{"compound": "AgSb₃", "space_group": "R-3m, #166", "method": "Eliashberg theory (on r2SCAN's linear response, with PBEsol's spin-orbit correction)", "coherence length without defects in r2SCAN, with any correction for spin-orbit coupling [nm]": 120, "product of λ and the phonons' mean square energy in r2SCAN, with any correction for spin-orbit coupling [meV²]": 84, "logarithmic mean energy of the phonons that couple [meV]": 7.6}
{"compound": "Sr₂PdHg", "space_group": "Fm-3m, #225", "system": "spin-orbit: if heavy", "method": "Eliashberg theory (on r2SCAN's linear response, with PBEsol's spin-orbit correction)", "coherence length without defects in r2SCAN, with any correction for spin-orbit coupling [nm]": 5279, "product of λ and the phonons' mean square energy in r2SCAN, with any correction for spin-orbit coupling [meV²]": 25}